Simulation summary

According to r2SCAN, PuCl3 in P63/m has a volume of the unit cell of 203.8 Å³, a number of atoms in the cell of 8 and a volume per atom of 25.48 Å³. According to r2SCAN, MnCrF4 in I4/mcm has a volume of the unit cell (Z = 4) of 281.8 Å³. At the PBE+D3(BJ) level, Sb2S3 in R-3m shows a volume of the conventional unit cell (hexagonal axes, 15 atoms) of 352.8 Å³. At the r2SCAN level, Ta2MnFe3 in P63/mmc shows a volume of the conventional unit cell of 161.6 Å³ and a number of atoms in the cell of 12.